La₈AuIn₂ (C2/m, monoclinic) | DFT-r2SCAN | average net Bader charge per La atom 0.70 e | average net Bader charge per Au atom -2.12 e | average net Bader charge per In atom -1.74 e
SrRu₂Ga₃ (Cmcm, orthorhombic) | DFT-r2SCAN | average net Bader charge per Sr atom 1.37 e | average net Bader charge per Ru atom -0.75 e | average net Bader charge per Ga atom 0.04 e
CsRbHgBr₄ (P2₁/m, monoclinic) | r2SCAN+rVV10 | average net Bader charge per Cs atom 0.86 e | average net Bader charge per Rb atom 0.86 e | average net Bader charge per Hg atom 0.63 e | average net Bader charge per Br atom -0.59 e
Sc₈Co₂Ru (C2/m, monoclinic) | DFT-r2SCAN | average net Bader charge per Sc atom 1.22 e | average net Bader charge per Co atom -3.05 e | average net Bader charge per Ru atom -3.64 e